Calculated properties

* MgLi₂PbS₄ (No. 121): PBEsol (remark: without LO-TO splitting) highest zone-center phonon frequency 389 cm⁻¹